Calculated properties

| Crystal | Symmetry | Method | Volume-normalized absorption cross section of a small nanosphere in water (400–700 nm) [μm²/μm³] | Volume-normalized absorption cross section of a small nanosphere in water (700–1350 nm) [μm²/μm³] |
|---|---|---|---|---|
| Zr3Pd2 | P4/mbm | r²SCAN | 19 | 4.1 |
| La2IrCu | Amm2 | r²SCAN | 15 | 6.6 |
| Sc5Pd4Ag | P4/mmm | r²SCAN | 31 | 6.7 |
| HfTa2Pd9 | I4/mmm | r²SCAN | 7.3 | 3.7 |
| Sc2PtSe | Cmcm | r²SCAN | 15 | 10 |
| Hf6PtAl2 | P-62m | r²SCAN | 12 | 5.7 |
| SrPdSn2 | Cmcm | r²SCAN | 16 | 9.1 |
| LaRh3Ge2 | Imma | r²SCAN | 16 | 4.3 |
| YScRh | P-62m | r²SCAN | 15 | 6.3 |
| Ti3Mn2Pt | P4/mmm | r²SCAN | 8.4 | 3.2 |
| AgAu12Zn3 | P4/mmm | r²SCAN | 28 | 1.4 |
| BaMgPtGa2 | Imm2 | r²SCAN | 22 | 4.6 |